DFT results

With r2SCAN+rVV10, we obtain for cubic CaSr3P3 (No. 198) a shear modulus of 23.4 GPa, an elastic modulus of 59.9 GPa, a Poisson's ratio σ of 0.28, a density ρ of 3.49 g/cc, a bulk modulus −V(∂P/∂V) of 45.8 GPa and an elastic anisotropy (universal index) of 0.56.
With HSE06 + SOC, we obtain for electrons in InPO4·H2O (P-1) a max. power factor/τ (T = 300 K) of 2.8 ×10¹⁰ W/(m K² s), a max. power factor/τ (T = 600 K) of 7.8 ×10¹⁰ W/(m K² s) and a max. power factor/τ (T = 900 K) of 14 ×10¹⁰ W/(m K² s).